the RPA on two polymorphs predicts that β-Ca2SiO4 (P21/c) has a random-phase approximation (RPA) correction to the energy with respect to the initial structure of 0.0 meV per atom, an E_RPA − E_RPA(start) of 0.0 meV per atom and a RPA lowering of the energy relative to the starting structure of 0.0 meV per atom.